Simulation summary

At the r²SCAN level, intermetallic Li₂PdGa (space group F4̄3m) shows an rms Fermi velocity of 0.94 ×10⁶ m/s, an electron–phonon coupling-weighted log-average phonon energy ħω_log of 14 meV, a λ-weighted rms phonon frequency √⟨ω²⟩ of 22 meV, a product λ⟨ω²⟩ of electron-phonon coupling strength and mean-square phonon energy of 220 meV², a phonon energy ħω where cumulative λ(ω) reaches λ/2 of 13 meV and a highest phonon energy ħω_max of 54 meV.